Calculated properties

* B2 Ni1 O6 Pt1 (R-3, no. 148): r²SCAN+U elastic constant C11 403 GPa, elastic constant C12 138 GPa, elastic constant C13 122 GPa, elastic constant C33 220 GPa, elastic constant C44 88.6 GPa, elastic constant C14 35.9 GPa
* (0 0 1)-oriented magnesium perchlorate surface (P21/c, no. 14), terminated by a half-occupied layer of O, with a half-occupied layer of O, a half-occupied layer of Cl, a half-occupied layer of O, a half-occupied layer of O and Mg beneath: DFT (r2SCAN) surface formation energy 0.17 J/m²
* B5 Na3 O8 S1 (P21/c, no. 14): hybrid DFT (HSE06) calculated band-gap energy 5.21 eV
* Zr-Cr compound ZrCr2 (I41/amd, no. 141): DFT (r2SCAN) (remark: metallic, and in good metals electrons carry most of the heat) K/μ 1.67, longitudinal wave speed cL 4.78 km/s, shear sound velocity 2.76 km/s, Debye velocity 3.07 km/s, Debye temperature (ΘD) 357 K, minimum lattice thermal conductivity 0.88 W/mK
* barium strontium aluminum oxide (BaSr2AlO) (P4/mmm, no. 123): r²SCAN+rVV10 Ba-5d N(EF) per eV per Ba atom 0.54, Sr-4d N(EF) per eV per Sr atom 0.26, Al-3p N(EF) per eV per Al atom 1.07, O-2p N(EF) per eV per O atom 0.006
* Ba3ZrNb4O15 (P4bm): DFT (r2SCAN) energy offset between the first and second valence bands 0.00 eV
* La-Zr-Pd compound La3ZrPd12 (P4/mmm, no. 123): DFT (r2SCAN) Im ε_inter at ħω = 3 eV 19, Im ε_inter at ħω = 5 eV 12
* Ni-Au compound Ni13Au3 (Amm2, no. 38): DFT (r2SCAN) net spin magnetisation including spin-orbit coupling 9.48 μB per formula unit
* Al2 Cu2 Se1 Te3 (C2, no. 5): hybrid DFT (HSE06) volume 26.1 Å^3/atom
* sanbornite (barium disilicate), H interstitial: r²SCAN with HSE06 band edges E(-1/+1) - E_VBM 4.40 eV, E_CBM - E(-1/+1) 2.21 eV
* N1 O9 V4 (P1, no. 1), pair arrangement: intermediate: HSEsol (remark: doubtful) calculated largest energy gap near the Fermi level 1.518 eV
* yttrium iridium silicide (YIr2Si2) (P4/nmm, no. 129), (0 0 1) face, Si-terminated, with 2 Ir beneath: DFT (r2SCAN) work function 5.07 eV
* CaHg2Cl6 (P-1): r²SCAN+rVV10 geometric thickness of one layer (without vdW radii) 9.29 Å, bulk interlayer spacing 9.39 Å, shortest interatomic distance between layers 3.04 Å
* amorphous La2O3-HfO2-Al2O3 (molar ratio 45.7:45:9.3): r²SCAN+rVV10 (remark: a learned potential made the glass; this method failed its lab check; its conductivities tend to be low) AF thermal conductivity at 600 K 0.836 W/mK
* Ag2 Ge1 Te3 (Cmc21, no. 36): r²SCAN+rVV10 G 13.5 GPa, Young's modulus 36.9 GPa, Poisson's ratio 0.37, density ρ 6.04 g/cc, B 46.1 GPa, universal anisotropy index A^U 0.31
* Mg-In-Ga compound Mg2InGa9 (P4/mmm, no. 123): DFT (r2SCAN) Vzz(In) 3.32 ×10²¹ V/m², η of the EFG at In 0.00, magnitude of e²qQ/h at the In site 62.0 MHz, highest-frequency In NQR line 10.3 MHz
* sodium silver copper bromide (Na2AgCuBr6) (P1, no. 1): r²SCAN+rVV10 net magnetization 0.00 μ_B/atom
* fluorite cadmium(II) fluoride: r²SCAN+D4 elastic stiffness coefficient c33 194 GPa, elastic stiffness coefficient c44 24.6 GPa, elastic stiffness coefficient c66 24.6 GPa [lab value: C44 = 21.8 GPa (cubic)]
* indium tin telluride (In9SnTe6) (I4/m, no. 87): r²SCAN+rVV10 unscreened free-carrier plasma energy ħω_p 2.35 eV, unscreened plasma energy (minimum over polarisation directions) 1.75 eV, position of the lowest plasmon resonance 13.07 eV, solar absorptance αs (opaque) 41 %, luminous transmittance of a 10 nm thick film 12 %, bandwidth of hyperbolic dispersion 0.00 eV
* C2/m MgV2O6(001) on R-3c Al2O3(01-12): r²SCAN+rVV10 separation work 1.33 J/m², shortest interfacial contact distance 1.81 Å, interfacial dipole shift -0.80 eV
* N1 O1 Ti3 (R-3, no. 148): DFT (r2SCAN) bulk elastic modulus 225 GPa
* neodymium cobalt carbide (NdCoC2) (Cc, no. 9): DFT (r2SCAN) elastic constant C11 284 GPa, elastic constant C12 104 GPa, elastic constant C13 98.8 GPa, elastic constant C22 279 GPa, elastic constant C23 98.4 GPa, elastic constant C33 371 GPa
* YMgPd2In4 (Amm2): DFT (r2SCAN) volume 21.4 Å^3/atom
* RbInSnAs2 (C2/m): r²SCAN+rVV10 hole effective mass along the b axis 0.091 m0, effective mass of holes at 4° to the a-axis 0.43 m0, hole effective mass at 4° from the c* axis 10 m0